First-principles data

According to r2SCAN+rVV10 with HSE06 band edges, Sn vacancy in Ag2HgSnTe2S2 (C2) (remark: further charges may be stable) has a ZPL energy for hole capture by the -2 charge state of 0.42 eV, a reorganization energy for hole capture by the q = -2 defect of 0.09 eV, a luminescence peak if a centre of charge -2 captures a hole radiatively of 0.33 eV and a free-to-bound emission linewidth at 300 K (hole capture in charge state -2) of 0.16 eV.

At the r2SCAN level, Au7Ga5La (Imm2, no. 44) shows a Fermi-level density of states of 0.24 per eV per atom.